LaTiSbO6 in #149 (temperature: 300) was studied in r²SCAN+U, where its largest eigenvalue of κ_lat (r2SCAN+U, phonon BTE, T = 300 K) equals 5.49 W m-1 K-1, its average lattice thermal conductivity of the isotopically pure crystal at room temperature (BTE, r2SCAN+U) equals 5.16 W m-1 K-1, its 4-phonon to total scattering rate ratio τ_4ph⁻¹/τ_tot⁻¹ for heat-carrying modes (phonon BTE, r2SCAN+U, 300 K) equals 4.3 %, its MFP above which phonons contribute half of κL at room temperature from the Boltzmann transport equation with r²SCAN+U equals 16.8 nm, its a-axis lattice thermal conductivity κ_lat at room temperature (r2SCAN+U, phonon BTE) equals 5.49 W m-1 K-1 and its r2SCAN+U phonon thermal conductivity in the b direction at room temperature from the Boltzmann transport equation equals 5.49 W m-1 K-1.